Computed values

Al$_{2}$Mn$_{3}$MgGe$_{2}$ in P$\bar{4}$m2, #115 by r2SCAN -> net magnetization after relaxing the spin orientations 0.57 T, stabilisation of the most favourable collinear or non-collinear magnetic structure with respect to FM 69 meV per magnetic atom